Simulation summary

formula  symmetry  functional  result
rock-salt BaO  Fm-3m  PBE  unit cell volume 174.9 Å³; number of atoms in the cell 8; volume per atom 21.86 Å³
Cd3S2Se  I4/mmm  LDA  unit-cell volume 240.5 Å³; number of atoms in the cell 12